First-principles data

Calculations on ZnMoO4 [P2/c] with r²SCAN yield a density of 5.72 g/cm³, an energy above competing phases of -26 meV/atom and a cohesive energy of 5.06 eV/atom. As measured, ZnMoO4 (P-1) has a density of 4.34 g/cm³.
Calculations on B2 AlMo with GGA-PBEsol yield a density of states within about 0.2 eV of the Fermi level of 1.352 states/eV per atom and a mean Fermi velocity of 4.426 10⁵ m/s.